First-principles data

compound  space group  system  method  remark  result
melilite-type Pr2Be2GeO7  -  -  DFT-r2SCAN  signs depend on the cell's orientation  piezoelectric coefficient d14 2.6 pC/N; piezoelectric coefficient d36 2.6 pC/N
SrAu6Sn2  P4/mmm  -  DFT-r2SCAN  -  EFG V_zz (Sr) -1.37 ×10²¹ V/m²; η of the EFG at Sr 0.00; absolute value of the nuclear quadrupole coupling constant of strontium 10.1 MHz; highest-frequency Sr NQR line 1.68 MHz; EFG V_zz (Sn) 6.77 ×10²¹ V/m²; η of the EFG at Sn 0.00
ScCo3B2  P6/mmm  -  DFT-r2SCAN  -  D_calc 6.67 g/cm³; signed distance to the hull of all other phases (positive above) 7 meV atom⁻¹; cohesive energy (E_coh) 5.56 eV/atom; DOS(E_F) 0.33 per eV per atom
Tb6Er2YSc3  C2/m  neutral Er vacancy, erbium chemical potential at its upper limit  DFT-r2SCAN  Another defect let the crystal relax to a form that is 16 meV per atom lower, so the crystal is unstable at 0 K, and these numbers are for the undistorted form  E_f 1.66 eV